Simulation summary

formula  symmetry  system  theory  result
wurtzite GaN  P63mc  Mn on Ga's site  r2SCAN with HSE06 band edges  zero phonon line (electron capture at charge +1) 1.84 eV; relaxation energy (electron capture at charge +1) 0.65 eV; mean phonon energy (electron capture at charge +1) 77 meV; emission peak if radiative (electron capture at charge +1) 1.19 eV
Ta₂MnCa₂O₈  C2/c, monoclinic  -  r2SCAN+U  rms displacement along one axis at 298 K (Ca) 0.102 Å; rms displacement along one axis at 298 K (Mn) 0.093 Å; rms displacement along one axis at 298 K (Ta) 0.070 Å; rms displacement along one axis at 298 K (O) 0.095 Å
Cmc21 HfGeTe4(010) on Cmce Bi2TeO6(010)  -  -  r2SCAN+rVV10  work of separation 0.195 J/m²; shortest distance across 2.11 Å; interface dipole -0.535 eV
K2NaYI6  R3  -  PET-MAD-S 1.6 (machine-learned potential)  shear modulus (Hill average) 4.52 GPa; Young's modulus (Hill average) 12.16 GPa; elastic constant C11 21.17 GPa; elastic constant C12 13.33 GPa; elastic constant C13 9.31 GPa; elastic constant C33 15.40 GPa